AlCsF₆Rb₂ [R3̄m, no. 166]; DFT-r2SCAN; volume of the conventional unit cell (hexagonal axes, 30 atoms): 596.1 Å³
SeSn [P2₁/m, no. 11]; r2SCAN+rVV10; volume of the conventional unit cell: 106.1 Å³; number of atoms in the cell: 4